the CoPt5(010) surface (Cmmm, No. 65) (5.8 Å thick) was studied in MACE-MPA-0 (machine-learned potential), where its surface energy σ equals 1.8 J/m².

Within revTPSS, NaH3Se2O6 (P2_1/c, No. 14) is found to have a V/N of 13 Å³ per atom.